Calculated properties

1. CaHg₃F₈ (Pm3̄m, No. 221): DFT (r2SCAN) (remark: doubtful: two programs disagree under PBEsol) mode-averaged Grüneisen parameter at room temperature 2.080